Simulation summary

SnSbTe3 [P21/m] by r2SCAN+rVV10 => number of 5s electrons per tin atom in filled states 1.7, occupied Sn 5s band center relative to the Fermi level -6.71 eV, number of 5p electrons per tin atom in filled states 2.2, number of 5s electrons per antimony atom in filled states 1.9, occupied Sb 5s band center relative to the Fermi level -8.98 eV, number of 5p electrons per antimony atom in filled states 2.8
Mg-Zn-In compound Mg2ZnIn8 [P4/mmm] by DFT-r2SCAN => principal EFG component Vzz at the Mg site 0.19 ×10²¹ V/m², η of the EFG at Mg 0.00, Mg quadrupolar coupling constant CQ (absolute value) 0.903 MHz, highest NQR transition frequency for Mg 0.271 MHz
Cu-Ga compound Cu18Ga [R-3] by DFT-r2SCAN => ρλ along the worst axis 9.37 ×10⁻¹⁶ Ω m²
Zr2PtNi [Pmn21] by DFT-r2SCAN => ρ_calc 10.09 g/cm3, mean nearest-neighbour distance 2.732 Å, lattice constant a 4.225 Å, lattice parameter b 6.340 Å, c 5.358 Å, Ni–neighbour distance averaged over the 9 closest atoms 2.768 Å
Zr3Mn2Ni4 [P-1], (014) surface by DFT-r2SCAN => surface energy per unit area 2.25 J/m²
In4Se3S [R3m], +0.5% uniaxial strain along [11-20] by r2SCAN+D3(BJ) => strain energy per atom 0.138 meV per atom, σ_uniaxial (tensile > 0) 0.300 GPa
LaPt2P2 (lanthanum platinum phosphide) [I4/mmm] by DFT-r2SCAN => density of states at the Fermi energy including spin-orbit interaction 0.17 per eV per atom, cohesion energy calculated with SO coupling 5.31 eV/atom
Ti-W-Ir compound Ti4WIr3 [I4/mmm] by DFT-r2SCAN => ε2^inter(3 eV) 20, ε2^inter(5 eV) 15
Ba2Zr7O16 [R-3] by DFT-HSE06 => lattice thermal conductivity along the a axis at 300 K from the Boltzmann transport equation with HSE06 4.34 W/(m K), lattice thermal conductivity along the b axis at 300 K from the Boltzmann transport equation with HSE06 4.34 W/(m K), BTE-predicted c-direction phonon thermal conductivity κph at 300 K in HSE06 5.69 W/(m K), phonon MFP at 50% of cumulative κL at 300 K from the HSE06 Boltzmann transport equation 33.8 nm, average isotopically pure lattice thermal conductivity at 300 K (BTE, HSE06) 4.80 W/(m K), relative contribution of four-phonon processes to the scattering of heat-carrying modes at 300 K, from the Boltzmann transport equation with HSE06 3.9 %
K2Mn2(P2O7)F2 [Pbcn] by r2SCAN+U => conduction-band density-of-states effective mass 0.52 m0, 300 K effective density of conduction-band states NC 9.3e+18 per cm³, energy of the next same-spin conduction band above the lowest conduction band 0.93 eV, hole effective mass 12 m0, hole DOS effective mass 9.9 m0, effective density of states at the valence band edge at 300 K 7.8e+20 per cm³
Ti3TaGe2C2 [P3m1] by DFT-r2SCAN => incompressibility 181 GPa
B3N2P [I-4m2] by GAM (remark: without LO-TO splitting) => highest Γ-point phonon frequency 1043 cm^-1